Simulation summary

Formula, Symmetry, Theory, Result
Ca2SnS3, "Immm, orthorhombic", r²SCAN, unit-cell volume 285.8 Å³; number of formula units Z 2; volume per atom 23.82 Å³
HfScIr2, "P4/mmm, tetragonal", MACE-MPA-0 (machine-learned potential), volume of the unit cell (Z = 1) 69.26 Å³; volume per atom 17.32 Å³
La2Li3AlSn4, "P-4m2, tetragonal", r²SCAN, cell volume V (10 atoms) 234.0 Å³
TiMo3, Immm, GGA-PBEsol, cell volume V (Z = 4) 243.8 Å³
GaGe2SbSe5, "P3m1, trigonal", rev-vdW-DF2, unit cell volume 211.8 Å³; number of atoms in the cell 9
Er2Co3Ge5, "C2/c, monoclinic", GGA-PBE, unit-cell volume (Z = 4) 646.0 Å³
Al4AsO3, "I4/mmm, tetragonal", HSE, unit cell volume 214.7 Å³; number of atoms in the cell 16
orthorhombic YNiO3 perovskite, -, r²SCAN+U, cell volume V (Z = 4) 212.2 Å³; volume per atom 10.61 Å³
InBr, Cmcm, r²SCAN+rVV10, volume of the conventional unit cell 248.9 Å³; number of formula units Z 4
Sr2SnO4, "Fddd, orthorhombic", MACE-MPA-0 (machine-learned potential), unit cell volume 1015 Å³; number of atoms in the cell 56
Fe5PtPdNi3, "P4mm, tetragonal", PET-OMat-S (machine-learned potential), volume of the unit cell 122.1 Å³; number of formula units Z 1
Ta2RuCo, P4/mmm, GGA-PBEsol, unit-cell volume (Z = 1) 58.92 Å³
CoAg2Sn4, "C2/m, monoclinic", PET-OMat-S (machine-learned potential), cell volume V (Z = 2) 303.5 Å³
TlBi, "P2_1/m, monoclinic", r²SCAN+rVV10, unit-cell volume (Z = 2) 123.9 Å³
Rh2Pt4In7Sn, "Pm, monoclinic", PET-OMat-S (machine-learned potential), volume of the unit cell 301.6 Å³; number of formula units Z 1
Ti2TaMo3, "P4mm, tetragonal", EAM (force field), unit cell volume 98.85 Å³; number of formula units Z 1; volume per atom 16.48 Å³